DFT results

BaCuIrRh (R3m, rhombohedral); r2SCAN + spin-orbit coupling; spin magnetisation 0.13 T
Be₂PoTe (Pna2₁, orthorhombic); HSE06+D3; computed E_g 2.53 eV
SrMg5 (P63/mmc), (10-10) surface; r2SCAN meta-GGA; surface formation energy 0.71 J/m²
CsS₈Y₅ (C2/m, monoclinic); r2SCAN meta-GGA; a-axis lattice constant 20.40 Å; cell length b 4.000 Å; c 9.721 Å; crystallographic density D_x 3.601 g/cm3; nearest-neighbor distance averaged over all atoms 2.756 Å; lattice parameter β (conventional cell) 104.1 °
cubic O₂Sn (Pa-3, cubic), antimony-on-tin substitution, in the growth that favours it most; r2SCAN with HSE06 band edges (remark: further charges may be stable); E_f(q = +1, E_F = E_VBM) -2.65 eV
ordered NiTe₀.₅Se₁.₅, neutral vacancy on the tellurium sublattice in a sheet, 36-atom cell; r2SCAN meta-GGA; vertical height h between the lowest and highest atoms 3.047 Å; mean outward relaxation of the nearest neighbours around the defect 0.051 Å; maximum host-atom displacement 0.100 Å
GaIrMnTa (F-43m, cubic); r2SCAN meta-GGA; conduction-band density-of-states effective mass 0.73 m₀; effective density of states in the conduction band at 300 K 1.6e+19 cm⁻³; energy separation between the two lowest conduction bands 0.35 eV; effective mass of a hole (m*_h) 0.46 m₀; DOS effective mass m*_DOS (holes) 0.87 m₀; hole effective density of states (Nv) at 300 K 2.1e+19 cm⁻³
BiInLa₂O₇ (Imma, orthorhombic); r2SCAN + spin-orbit coupling; Seebeck coefficient α at 900 K without doping -491 μV K⁻¹
Ni₂P₂Sc (P4/nmm, tetragonal); r2SCAN meta-GGA; V_zz(Sc) 0.52 ×10²¹ V/m²; η of the EFG at Sc 0.00; size of the Sc NMR quadrupolar coupling C_Q 2.74 MHz; highest nuclear quadrupole resonance frequency of scandium 0.587 MHz
C₁₂La₂₁Mn₈Sn₇ (Fm-3m, cubic); r2SCAN meta-GGA; shortest Mn–C distance 1.92 Å; shortest La–C distance 2.67 Å; shortest La–Sn distance 3.39 Å
As₂SeY₃ (P-3m1, trigonal); r2SCAN meta-GGA; PDOS(E_F) of yttrium 4d orbitals per eV per atom of Y 0.39; PDOS(E_F) of arsenic 4s orbitals per eV per atom of As 0.002; PDOS(E_F) of arsenic 4p orbitals per eV per atom of As 0.060; PDOS(E_F) of selenium 4p orbitals per eV per atom of Se 0.049
C₃Y₄ (I-43d, cubic), XPS Y 3d5/2 signal; HSE06 hybrid DFT; binding energy below the valence band edge 154.26 eV
hexagonal MoP(0001) grown on hexagonal MoS₂(0001); r2SCAN+rVV10 (remark: this method failed a lab check: work of separation); work of separation W_sep 2.53 J/m²
Al₅LaPd₂ (Immm, orthorhombic); r2SCAN meta-GGA; average volume of lanthanum atoms by Bader partitioning 22.9 Å^3; average volume of palladium atoms by Bader partitioning 32.8 Å^3; average volume of aluminum atoms by Bader partitioning 12.0 Å^3
Ta2MoFe (Fm-3m); EAM (force field) (remark: without LO-TO splitting); highest phonon wavenumber at q = 0 (without LO–TO splitting) 218 cm-1
AcORhSb (P4/nmm, tetragonal), antimony-121 Mössbauer spectra; r2SCAN meta-GGA; chemical isomer shift of antimony with respect to InSb 1.18 mm/s; electric quadrupole interaction parameter eQV_zz for antimony 2.02 mm/s; V_zz(Sb) -4.61 ×10²¹ V/m²; η of the EFG at Sb 0.00
N₂TiZn (I-42d, tetragonal); r2SCAN meta-GGA; root-mean-square displacement of Zn along one axis at 0 K 0.042 Å; root-mean-square displacement of Ti along one axis at 0 K 0.038 Å; root-mean-square displacement of N along one axis at 0 K 0.053 Å
As₂BaRhRu (I-4m2, tetragonal); r2SCAN meta-GGA; elastic tensor component C11 181 GPa; elastic tensor component C12 67.1 GPa; elastic tensor component C13 53.3 GPa; elastic tensor component C33 105 GPa; elastic tensor component C44 30.8 GPa; elastic tensor component C66 86.1 GPa
CdS₃Zn₂ (Cc, monoclinic), nitrogen-on-sulfur substitution, site 4a at 0.11 0.42 0.37; r2SCAN with HSE06 band edges (remark: further charges may be stable); acceptor ionization energy (-/0) 0.56 eV; E_c − ε(-/0) 2.26 eV
amorphous As40Sb20Te28Se12; a learned potential; dens. 5.340 g/cm3; atom density 32.314 atoms/nm³; mean coordination number 2.815
C₇H₄O₃Pb (P2₁/c, monoclinic); r2SCAN+rVV10; DOS effective mass m*_DOS (holes) 4.7 m₀; hole effective density of states (Nv) at 300 K 2.5e+20 cm⁻³; splitting of the top two valence bands 0.00 eV
AsTeU (I4/mmm, tetragonal); PBEsol+SOC (remark: doubtful); near-Fermi-level density of states (DOS, window half-width ≈ 0.2 eV) 1.856 states/eV per atom; largest local magnetic moment (spin contribution) 1.390 Bohr magnetons; magnitude of the largest atomic orbital magnetic moment 2.133 Bohr magnetons [experiment: ordered moment = 1.6 μB (UGeTe type, for U)]
Al₂CaF₂O₈Sr₅ (Fmm2, orthorhombic), vacancy on the calcium sublattice; r2SCAN with HSE06 band edges; 300 K emission peak width (FWHM) for capture of a CBM electron by the -1 charge state 0.73 eV
Ge₂Pd₆Si (P-62m, hexagonal); r2SCAN meta-GGA; shear modulus of elasticity 52.3 GPa; elastic modulus 143 GPa; ν 0.37; crystallographic density D_x 10.2 g/cm3; bulk modulus of elasticity 174 GPa; A_U 1.2